We ran DFT-r2SCAN on LiZn2InS4 (space group I-42m) (carriers: holes, per-atom: 0.1) and found that its r2SCAN superconducting transition temperature at a doping of 0.1 holes per atom is 0.0 K, its Tc (anisotropic, r2SCAN, 0.1 holes/atom) is 0.0 K, its λ (r2SCAN, 0.1 holes/atom) is 0.26 and its logarithmic average phonon frequency ω_log at 0.1 holes per atom in r2SCAN is 13.3 meV.